Calculated properties

SnGa2Te in I-42d was studied in HSE06+D3, where its unit cell volume (16 atoms) equals 459.0 Å³.

hexagonal Ag2O in P-3m1 was studied in PET-MAD-S 1.6 (machine-learned potential), where its unit cell volume equals 42.49 Å³ and its number of formula units Z equals 1.

Within MACE-MPA-0 (machine-learned potential), Al2GaN3 in P-3m1 is found to have a unit cell volume of 52.93 Å³ and a number of atoms in the cell of 6.

Within SevenNet-l3i5 (machine-learned potential), CdSnN2 (cadmium tin nitride) in I-42d is found to have a unit cell volume of 258.7 Å³, a number of atoms in the cell of 16 and a volume per atom of 16.17 Å³.

Within PET-MAD-S 1.6+D3(BJ) (machine-learned potential), C7H10O5 in P21 is found to have a unit cell volume of 387.9 Å³ and a number of formula units Z of 2.

Bi2Au3K3 in R-3m was studied in r2SCAN+rVV10, where its unit cell volume (hexagonal axes) equals 722.2 Å³ and its number of formula units Z equals 3.

In8Mg15CaP8N32 in P1 was studied in r2SCANh, where its unit cell volume (64 atoms) equals 765.4 Å³.

Ti2Ge in P63/mmc was studied in r²SCAN, where its unit cell volume (6 atoms) equals 93.40 Å³ and its volume per atom equals 15.57 Å³.

Within PET-OMat-S (machine-learned potential), Mg3As2O8 in Cmce is found to have a unit cell volume of 582.5 Å³ and a number of formula units Z of 4.

Within r²SCAN, cubic PbZrO3 in Pm-3m is found to have a unit cell volume of 71.62 Å³, a number of formula units Z of 1 and a volume per atom of 14.32 Å³.

Within r²SCAN, Al4N3P in Cm is found to have a unit cell volume of 201.0 Å³ and a number of formula units Z of 2.

Al4Ni3Rh in P4/mmm was studied in SevenNet-0 (machine-learned potential), where its unit cell volume (Z = 1) equals 99.59 Å³.

Within r²SCAN, InZn7Cu5 in Imm2 is found to have a unit cell volume (26 atoms) of 359.6 Å³.

Ca4PdAgAu2 in R-3m was studied in r²SCAN, where its unit cell volume (hexagonal axes) equals 559.2 Å³ and its number of formula units Z equals 3.

Pd4Ni in C2/m was studied in EAM (force field), where its unit cell volume equals 141.7 Å³, its number of atoms in the cell equals 10 and its volume per atom equals 14.17 Å³.

Within GGA-PBEsol, SrAlGeH in P3m1 is found to have a unit cell volume (Z = 1) of 74.96 Å³ and a volume per atom of 18.74 Å³.

NaSi19C18H15 in P1 was studied in r²SCAN, where its unit cell volume (Z = 1) equals 611.6 Å³.

Within SevenNet-l3i5 (machine-learned potential), In3Au3Ni3Cu in P3m1 is found to have a unit cell volume of 175.4 Å³ and a number of atoms in the cell of 10.

VMnKF6 in P312 was studied in GGA-PBEsol, where its unit cell volume equals 143.6 Å³, its number of formula units Z equals 1 and its volume per atom equals 15.95 Å³.

Within EAM (force field), Cu3AgPt2 in Pm is found to have a unit cell volume of 81.14 Å³ and a number of formula units Z of 1.

GeCl2 (germanium dichloride) in Pnma was studied in r²SCAN, where its unit cell volume (Z = 4) equals 319.8 Å³ and its volume per atom equals 26.65 Å³.

Within PET-OMat-S (machine-learned potential), Ge2Se3S in C2 is found to have a unit cell volume of 347.0 Å³, a number of formula units Z of 2 and a volume per atom of 28.91 Å³.

Within r²SCAN, Fe2RbF6 in Imma is found to have a unit cell volume of 562.0 Å³ and a number of formula units Z of 4.

Nb2PdSe6 in C2/m was studied in r2SCAN+D3(BJ), where its unit cell volume equals 396.6 Å³, its number of formula units Z equals 2 and its volume per atom equals 22.04 Å³.

Within r²SCAN, BHS2 in Cc is found to have a unit cell volume of 222.9 Å³, a number of formula units Z of 4 and a volume per atom of 13.93 Å³.

Ag3Ta7O19 in P63/m was studied in r2SCAN+rVV10, where its unit cell volume (Z = 2) equals 694.8 Å³ and its volume per atom equals 11.98 Å³.

CsHgSbSe3 in Cmc21 was studied in HSEsol, where its unit cell volume (Z = 4) equals 752.6 Å³ and its volume per atom equals 31.36 Å³.

Within PET-MAD-S 1.6 (machine-learned potential), LiMgRbTe2 in I-4m2 is found to have a unit cell volume of 320.9 Å³, a number of atoms in the cell of 10 and a volume per atom of 32.09 Å³.

Within r2SCAN+rVV10, K2SiO3 in C2/m is found to have a unit cell volume of 379.4 Å³ and a number of formula units Z of 4.

In2Ag3La in Cmmm was studied in HISS+SOC, where its unit cell volume (12 atoms) equals 273.3 Å³ and its volume per atom equals 22.78 Å³.

BiGaAg6 in Pmm2 was studied in GGA-PBEsol, where its unit cell volume equals 150.3 Å³, its number of atoms in the cell equals 8 and its volume per atom equals 18.78 Å³.

Within r²SCAN, CuNiRuTa in I-4m2 is found to have a unit cell volume of 106.8 Å³, a number of formula units Z of 2 and a volume per atom of 13.35 Å³.